At the PBE level, ordered Na0.5Li0.5AuP (space group P-3m1, no. 164) (remark: metallic, and in good metals electrons carry most of the heat) shows an average sound velocity vm of 1.55 km s⁻¹, a maximum sound velocity over all directions of 4.53 km s⁻¹, a minimum sound velocity over all directions of 1.02 km s⁻¹, a longitudinal acoustic impedance of the polycrystalline aggregate of 21.6 MRayl and a Cahill's glass limit of the phonon thermal conductivity at 300 K of 0.45 W m-1 K-1.